InBi₃Te₆ in P3m1
functional: r²SCAN+rVV10
cell volume V: 355.9 Å³
number of atoms in the cell: 10

niobium monoarsenide (NbAs) in I4₁md
functional: PET-OMat-S (machine-learned potential)
unit-cell volume (Z = 4): 142.9 Å³

IrAsF₆ in R3̄
functional: BLYP
volume of the unit cell (hexagonal axes): 357.8 Å³
number of formula units Z: 3

Au3SnSb in P2/m
functional: GGA-PBEsol
unit cell volume (Z = 2): 226.3 Å³

PdYMg in P6̄2m
functional: r²SCAN
volume of the unit cell: 194.8 Å³
number of atoms in the cell: 9
volume per atom: 21.65 Å³

RbBiC₂O₆ in P2₁
functional: rev-vdW-DF2
volume of the conventional unit cell: 286.0 Å³
number of formula units Z: 2

PuCaLi₂Cl₈ in P1̄
functional: r²SCAN+U
unit cell volume: 329.9 Å³
number of atoms in the cell: 12

strontium oxyorthosilicate (Sr₃SiO₅) in I4/mcm
functional: r²SCAN
volume of the conventional unit cell (Z = 4): 510.1 Å³

Co₂NiGe₂ in P3m1
functional: GGA-PBE
unit cell volume: 65.91 Å³
number of atoms in the cell: 5

Cs2SbBr6 in Fm-3m
functional: r²SCAN+rVV10
unit cell volume (36 atoms): 1252 Å³
volume per atom: 34.79 Å³

thallium(I) orthophosphate (Tl₃PO₄) in P6₃
functional: r²SCAN
unit cell volume (16 atoms): 320.3 Å³

MgTaSbO6 in P321
functional: r²SCAN+rVV10
volume of the unit cell (Z = 3): 292.4 Å³
volume per atom: 10.83 Å³

AuLu₃O₄ in Cmcm
functional: r²SCAN
volume of the conventional unit cell (Z = 4): 516.5 Å³

Ga₄CdAs₄S in R3m
functional: HSE06+D3
volume of the unit cell (hexagonal axes, 30 atoms): 674.7 Å³

CuCoSi₂ in Pmc2₁
functional: GGA-PBEsol
unit cell volume (8 atoms): 98.08 Å³
volume per atom: 12.26 Å³

MoWSi₄ in Cmmm
functional: GGA-PBE
unit-cell volume: 163.6 Å³
number of formula units Z: 2

WTa₄ in R3̄m
functional: EAM (force field)
unit-cell volume (hexagonal axes, 15 atoms): 262.7 Å³

tin monotelluride (SnTe) in R3̄m
functional: SCAN+rVV10
volume of the unit cell (hexagonal axes, Z = 6): 400.1 Å³

Sn₇SSe₄Te₂ in R3̄m
functional: r²SCAN
unit cell volume (hexagonal axes): 1185 Å³
number of atoms in the cell: 42

CoCr₂VAs₃ in P2₁/m
functional: r²SCAN+rVV10
conventional cell volume (Z = 4): 416.6 Å³
volume per atom: 14.88 Å³

In₄Sb₃Se in Pmm2
functional: r²SCAN+SOC
unit cell volume (Z = 1): 222.0 Å³
volume per atom: 27.75 Å³

SnZrPb₂O₆ in P4/mmm
functional: GGA-PBEsol
unit cell volume (Z = 1): 138.9 Å³
volume per atom: 13.89 Å³

Y5PtTe4 in I4/mmm
functional: r²SCAN+rVV10
unit cell volume: 559.6 Å³
number of atoms in the cell: 20
volume per atom: 27.98 Å³

GaInMnO₄ in R3m
functional: r²SCAN
cell volume V (hexagonal axes): 251.8 Å³
number of atoms in the cell: 21
volume per atom: 11.99 Å³

CaSn3 in Pm-3m
functional: r²SCAN
cell volume V (4 atoms): 106.4 Å³

Ru₂TaTi in Fm3̄m
functional: revPBE
volume of the conventional unit cell (Z = 4): 249.1 Å³
volume per atom: 15.57 Å³

Au₃IrLu₂La₂ in Pm
functional: r²SCAN
unit cell volume (8 atoms): 193.3 Å³
volume per atom: 24.16 Å³

zincblende strontia
functional: HSE06
unit cell volume (8 atoms): 174.5 Å³
volume per atom: 21.81 Å³

Zn₃PdTb₄ in P4/mmm
functional: r²SCAN
unit cell volume (Z = 1): 177.6 Å³

Pt₂Pa₃Si₄ in P6̄2m
functional: r²SCAN
cell volume: 173.2 Å³
number of atoms in the cell: 9

Ba2BiTaO6 in R-3
functional: optB88-vdW
unit cell volume (hexagonal axes, Z = 3): 485.2 Å³

ZnSn2Sb2 in F222
functional: r²SCAN+rVV10
cell volume V (Z = 24): 3817 Å³